Computed values

Formula, Symmetry, Case, Functional, Remark, Result
Cs3RbLi2P2, Pm, -, PBEsol, -, lowest Γ-point phonon frequency excluding acoustic modes (imaginary reported as negative) 38.40 cm⁻¹
Al2BPAs2, No. 156, pressure: 6 GPa, r2SCAN, -, unit-cell edge length a 3.671 Å; c 9.254 Å; ρ 3.776 g/cm3; mean NN distance 2.213 Å; minimum first-shell distance around P 2.196 Å; largest P–ligand distance in the first coordination shell 2.320 Å
PdNaH2, No. 123, -, r2SCAN, -, Pd NQCC (absolute value) 148 MHz; highest ν_NQR(Pd) 44.4 MHz; electric field gradient (EFG) Vzz at hydrogen nuclei 0.89 ×10²¹ V/m²; electric field gradient asymmetry η at the hydrogen nucleus 0.03; H NQCC (absolute value) 0.062 MHz; highest ν_NQR(H) 0.047 MHz
MgSr8Ba2(100), No. 12, film thickness 8.3 Å, HSE12s, -, work function φ 2.43 eV
Pt12NiFe6, No. 148, -, r2SCAN, -, Fe atomic magnetic moment μ(Fe) 3.38 μ_B; Ni atomic magnetic moment μ(Ni) 0.92 μ_B
Gd2Ti0.5Sn1.5O7, No. 227, randomly mixed alloy, HSE06, -, calculated band gap 4.72 eV
Bi2Pd2Te, No. 36, -, r2SCAN, -, hyperbolic spectral bandwidth Δ(ħω) 0.00 eV; average interband ε₂ between 800 and 2500 nm 61
GaSb, -, -, AM05, -, cell volume per atom 28.8 Å3/atom
amorphous As39S61 (at.%), -, -, r²SCAN+rVV10, a learned potential made the glass; its conductivities tend to be high, Cahill-Watson-Pohl minimum thermal conductivity at T = 300 K 0.32 W/(m·K); high-temperature k_min from the Cahill model 0.32 W/(m·K); P-wave velocity VP 2.52 km s⁻¹; S-wave velocity 1.31 km s⁻¹
ZrSe2O6, No. 164, "(0001)-plane biaxial strain: +3%, cell clamped out of plane", HSE06+D3, doubtful: it relaxed to a cell whose proportions differ from the given one's by over 8%, calculated smallest direct gap 5.384 eV; directionally averaged hole effective mass (harmonic mean) 1.898 m₀; strain energy 16.38 meV/atom; half-trace of the in-plane stress tensor (compression negative) 5.272 GPa
Ga2ZnTa, No. 123, -, r2SCAN, -, net magnetization 0.00 μB/atom
ZnRhLa, No. 12, -, r2SCAN, -, plasma energy 4.15 eV; root mean square (RMS) electron velocity on the Fermi surface 4.97 ×10⁵ m/s; product of electrical resistivity ρ and carrier mean free path λ 15.1 ×10⁻¹⁶ Ω m²; lowest plasma frequency ωp 3.55 eV; maximum Drude plasma frequency 4.91 eV; resistivity × MFP along the best axis 11.2 ×10⁻¹⁶ Ω m²
Ni2Fe, No. 12, -, r2SCAN, -, electric field gradient (EFG) Vzz at iron nuclei -2.15 ×10²¹ V/m²; electric field gradient asymmetry η at the iron nucleus 0.46
Mo8Sr8O23, No. 139, -, r2SCAN, -, ρ 6.08 g/cm3; signed distance to the hull of all other phases (positive above) 44 meV/atom; E_coh 5.77 eV per atom; DOS at the Fermi level 0.18 per eV per atom
LaMoO3, R-3c, -, r²SCAN+U, -, highest magnetic moment on any atom 1.64 μ_B; Js 0.00 T; energy gain of the FM state over the most stable alternative spin configuration -102 meV per magnetic atom
MgAl2Se4, I-42m, +3% biaxial strain in the (001) plane, PBEsol, -, static εr 8.5
CuPt2Zr, No. 123, -, r2SCAN, -, E_f -0.74 eV per atom
ZnLaC, No. 12, -, r2SCAN, -, C44 29.7 GPa; C55 33.6 GPa; C66 4.8 GPa; C15 6.6 GPa; C25 2.0 GPa; C35 4.8 GPa
Cs2GeS3, C2/m, -, r²SCAN+rVV10, -, valence-band separation Ev1 − Ev2 0.00 eV
Hg2IBr, I4mm, -, r²SCAN+rVV10, -, electron density-of-states effective mass 0.67 m₀; NC (300 K) 1.4e+19 cm⁻³; E_CB2 − E_CB1 3.77 eV; hole mass 0.87 m₀; density-of-states mass md* for holes 2.3 m₀; effective density of states at the valence band edge at 300 K 8.6e+19 cm⁻³
K2PF5, No. 107, -, r2SCAN, -, E_f -2.69 eV per atom
NdB2C2, No. 127, -, r2SCAN, -, C11 473 GPa; C12 183 GPa; C13 55.5 GPa; C33 225 GPa; C44 99.9 GPa; C66 182 GPa
BaMgAu2Sn, I-4m2, -, r2SCAN, -, Mg NQCC (absolute value) 4.80 MHz; highest ν_NQR(Mg) 1.44 MHz; electric field gradient (EFG) Vzz at tin nuclei -1.92 ×10²¹ V/m²; electric field gradient asymmetry η at the tin nucleus 0.00
Ni4Ti11, No. 136, -, r2SCAN, -, titanium 3d density of states at the Fermi energy per eV per titanium atom 0.91; nickel 3d density of states at the Fermi energy per eV per nickel atom 0.34
K5AuO2I2, Pbam, at 300 K, r²SCAN+rVV10, -, ω at 50% κph accumulation 34 cm⁻¹; ω at 90% κph accumulation 97 cm⁻¹
C12H6Li2O4, No. 14, -, r²SCAN and r²SCAN+rVV10, -, maximum polar-mode LO frequency ωLO 3206 cm⁻¹
CaAg2Al3, P6/mmm, -, r2SCAN, -, CIELAB lightness L* 81; colour parameter a* 2; b* (CIELAB color) 2; chroma C* 3
Sc3PTe, No. 11, -, r2SCAN, -, number of electrons in occupied 5p states per Te atom 4.6; mean energy of the filled tellurium 5p states measured from the Fermi level -4.39 eV
Cd3Dy(010), No. 63, "outermost layer 2 Cd, subsurface Dy", r2SCAN, -, specific surface energy 0.94 J m⁻²
Fm-3m ZrN(100) on P63/mmc Ti(10-10), -, -, r²SCAN+rVV10, -, separation work 3.30 J m⁻²; shortest interfacial contact distance 2.15 Å; Φ(ZrN) − Φ(Ti) -1.88 eV
AlYSi2, No. 63, -, r²SCAN+rVV10, -, net magnetization 0.00 μB/atom
CeMgSi2, I41/amd, -, r2SCAN, -, largest sphere-integrated spin magnetic moment 0.95 μ_B; E(best non-AM order) − E(best AM order) -1.8 meV per magnetic atom